{"formula": "Mg2FeMoO6", "sg": "P1", "xc": "r²SCAN+U", "band-gap shift per unit pressure [meV/GPa]": -20.9, "computed hydrostatic deformation potential of the gap (dE_g/dlnV) [eV]": 2.88, "logarithmic derivative of the magnetic moment with respect to volume": 0.03, "K [GPa]": 137}
{"formula": "PbHgZn₂S₄", "sg": "R3m, No. 160", "xc": "DD-RSH-CAM+SOC", "computed minimum direct energy gap [eV]": 2.035}
{"formula": "orthorhombic HoCrO₃", "xc": "r²SCAN+U", "remark": "4f levels left out", "distance to the convex hull [meV per atom]": 0.0, "density [g cm⁻³]": 8.13, "total magnetic moment without the 4f contribution [μB per formula unit]": 0.00}
{"formula": "BaCeCuTeS₂", "sg": "Cmcm, No. 63", "xc": "r²SCAN+rVV10", "distance to the convex hull [meV per atom]": 54, "atomization energy per atom [eV per atom]": 4.99, "density [g cm⁻³]": 5.13, "formation enthalpy with spin-orbit coupling [eV per atom]": -1.755}
{"formula": "RuIrAu₂", "sg": "I4̄m2, No. 119", "xc": "LDA", "lowest optical-branch frequency at the BZ center (negative for an imaginary mode) [cm⁻¹]": 114.0}
{"formula": "YTa₃N₆", "sg": "P2₁/m, No. 11", "case": "V(N), site 2e at 0.47 0.25 0.1", "xc": "DD-RSH-CAM", "remark": "further charges may be stable", "trap level E_t − E_v (+3/+2) [eV]": 1.22, "trap depth E_c − E_t (+3/+2) [eV]": 0.00, "trap level E_t − E_v (+2/+1) [eV]": 1.22, "trap depth E_c − E_t (+2/+1) [eV]": 0.00, "trap level E_t − E_v (+1/0) [eV]": 1.22, "trap depth E_c − E_t (+1/0) [eV]": 0.00}
{"formula": "Ca2Al3Sn", "sg": "R-3m", "xc": "r2SCAN", "modulus of rigidity [GPa]": 38.2, "E-modulus [GPa]": 93.2, "Poisson ratio": 0.22, "density [g cm⁻³]": 3.43, "K [GPa]": 53.8, "universal anisotropic index": 0.55}
{"formula": "Ni₄AuCuSn₂", "sg": "Amm2, No. 38", "xc": "PBEsol", "density of states N(E) averaged over approximately E_F ± 0.2 eV [states/eV per atom]": 0.597, "shear modulus (VRH average) [GPa]": 40.63, "isotropic Young's modulus in the Voigt–Reuss–Hill (VRH) scheme [GPa]": 112.9, "Hill-averaged Poisson ratio": 0.390, "v_L (polycrystal) [km s⁻¹]": 4.483, "isotropic aggregate V_S [km s⁻¹]": 1.906}
{"formula": "SmCu2Sn2", "sg": "P4/nmm", "xc": "r2SCAN", "formation energy [eV per atom]": -0.4}
{"formula": "Ti₂MnGa", "sg": "P4/mmm, No. 123", "xc": "r2SCAN", "formation energy [eV per atom]": -0.4}
{"formula": "AuGeS", "sg": "Pmn2₁, No. 31", "case": "at 600 K", "xc": "r2SCAN", "remark": "metallic, and in good metals electrons carry most of the heat; the lattice part leaves out scattering by electrons, so may be too high", "κ_L,a [W/m·K]": 1.6, "lattice thermal conductivity along [010] [W/m·K]": 1.2, "lattice thermal conductivity along [001] [W/m·K]": 1.8}
{"formula": "LiSr₂SiO₄F", "sg": "P2₁/m, No. 11", "xc": "r²SCAN shifted to the HSE06 gap", "refractive index in the long-wavelength limit": 1.68, "ε_inf": 2.82, "index of refraction at 589 nm": 1.69, "static electronic birefringence": 0.027, "double refraction for 589 nm light": 0.028, "constringence": 65}
{"formula": "CuAu₆In₂", "sg": "P4₂/mnm, No. 136", "xc": "r2SCAN", "⟨q_Bader⟩(Cu) [e]": 0.28, "⟨q_Bader⟩(Au) [e]": -0.35, "⟨q_Bader⟩(In) [e]": 0.91}
{"formula": "Pd₁₂Au₆Sn", "sg": "R3̄, No. 148", "xc": "r2SCAN", "worst-axis ρ_0λ [×10⁻¹⁶ Ω m²]": 20.7}
{"formula": "BiMnO(AsO₄)", "sg": "P1̄, No. 2", "xc": "r²SCAN+U", "one-dimensional r.m.s. amplitude of vibration of bismuth atoms at 0 K [Å]": 0.032, "one-dimensional r.m.s. amplitude of vibration of manganese atoms at 0 K [Å]": 0.045, "one-dimensional r.m.s. amplitude of vibration of arsenic atoms at 0 K [Å]": 0.036, "one-dimensional r.m.s. amplitude of vibration of oxygen atoms at 0 K [Å]": 0.060}
{"formula": "RbNi4As3", "sg": "P4/mmm", "xc": "r2SCAN", "⟨q_Bader⟩(Rb) [e]": 0.76, "⟨q_Bader⟩(Ni) [e]": 0.12, "⟨q_Bader⟩(As) [e]": -0.41}
{"formula": "amorphous Al₁₉.₄B₁₂.₆Si₁₀.₁O₃₇N₂₀.₈", "xc": "r2SCAN", "remark": "a learned potential made the glass", "dielectric constant κ (static)": 6.638}
{"formula": "C₈H₉CuF₈N₄Sb", "sg": "P4/nmm, No. 129", "xc": "r²SCAN+rVV10", "Pugh ratio (K/G)": 3.90, "longitudinal sound velocity v_L [km s⁻¹]": 4.39, "shear sound velocity [km s⁻¹]": 1.92, "mean sound velocity v_m [km s⁻¹]": 2.17, "Debye temperature (Θ_D) [K]": 299, "minimum lattice thermal conductivity κ_min [W/m·K]": 0.98}
{"formula": "Ga", "sg": "Cmcm", "case": "at 12 GPa", "xc": "HSE06", "remark": "doubtful: it relaxed to a cell whose proportions differ from the given one's by over 8%", "lowest optical-branch frequency at the BZ center (negative for an imaginary mode) [cm⁻¹]": 48.89}
{"formula": "wurtz-stannite Ag₂CdSiS₄", "case": "silver 3d core state, reference: silver, in space group 225", "xc": "r2SCAN", "VBM-referenced binding energy (BE) [eV]": 367.48, "core-level shift (CLS) [eV]": -0.82, "core-level binding energy shift due to initial-state effects [eV]": -1.84, "core-level shift due to final-state effects [eV]": 1.02}
{"formula": "Zr₂W₃Re", "sg": "Pmma, No. 51", "case": "(201)-oriented surface", "xc": "r2SCAN", "γ_surf [J/m2]": 3.3}
{"formula": "cytosine monohydrate (C4H7N3O2)", "sg": "P21/c", "xc": "LDA", "remark": "doubtful: it includes the strain energy of another functional's geometry", "formation energy [eV per atom]": -0.4}
{"formula": "Ni(111) bonded to VC(001)", "xc": "r²SCAN+rVV10", "interfacial cleavage energy [J/m2]": 3.40, "work of adhesion (limited to the metal's work of cohesion) [J/m2]": 3.40, "angle of contact [°]": 67.9, "interface spacing [Å]": 1.72}
{"formula": "SrRuZnP", "sg": "P4/nmm, No. 129", "case": "neutral V(Ru), 32-atom cell", "xc": "PBEsol", "density of states N(E) averaged over approximately E_F ± 0.4 eV [states/eV per atom]": 0.458}
{"formula": "Y3Rh4Sn", "sg": "R-3m", "xc": "r2SCAN", "mean ε2 over 800–2500 nm (interband only, no Drude term)": 38}
{"formula": "ZrNi₃(101̄0)/monoclinic HfO₂(101̄) contact", "xc": "r²SCAN+rVV10 with HSE06 band edges", "remark": "this method failed a lab check: a barrier's change between two metals on one substrate", "Schottky barrier height for electrons [eV]": 1.59, "Schottky barrier height for holes [eV]": 4.08}
{"formula": "beta-Sb₂Te₃", "xc": "r²SCAN+rVV10", "CIE 1976 lightness": 92, "a* (CIELAB colour)": 0.00, "yellowness (b*)": -2, "CIE 1976 a,b chroma": 2}
{"formula": "GaSbTe₃", "sg": "P2₁/m, No. 11", "xc": "r²SCAN+rVV10", "Pugh ratio (K/G)": 1.86, "longitudinal sound velocity v_L [km s⁻¹]": 2.59, "shear sound velocity [km s⁻¹]": 1.45, "mean sound velocity v_m [km s⁻¹]": 1.61, "Debye temperature (Θ_D) [K]": 149, "minimum lattice thermal conductivity κ_min [W/m·K]": 0.30}
{"formula": "IrN2", "sg": "P21/c", "case": "-1.5% uniaxial strain along [100]", "xc": "HSE06", "remark": "without LO-TO splitting", "maximum zone-center phonon frequency (no LO-TO splitting) [cm⁻¹]": 993}
{"formula": "TiPtO₄", "sg": "I4₁md, No. 109", "case": "P(O) (next to 2 Pt and 1 Ti), 1 in 24", "xc": "HSE06", "remark": "doubtful: it includes the strain energy of another functional's geometry", "substitutional energy [eV]": 3.7}
{"formula": "r-TiAl₂", "case": "Ag(Al) (next to 8 Al and 4 Ti), 1 in 16", "xc": "PBEsol", "density of states N(E) averaged over approximately E_F ± 0.4 eV [states/eV per atom]": 0.474}
{"formula": "BaSr₃Ti₄O₁₂", "sg": "P4/mmm, No. 123", "case": "V(Ti), site 2h at 0.5 0.5 0.13", "xc": "r²SCAN with HSE06 band edges", "remark": "By its imaginary polar vibration the perfect crystal would distort at 0 K, and these numbers are for the undistorted form", "trap level E_t − E_v (+2/+1) [eV]": 0.55, "trap depth E_c − E_t (+2/+1) [eV]": 2.74, "trap level E_t − E_v (+1/0) [eV]": 1.08, "trap depth E_c − E_t (+1/0) [eV]": 2.21, "trap level E_t − E_v (0/-4) [eV]": 1.19, "trap depth E_c − E_t (0/-4) [eV]": 2.09}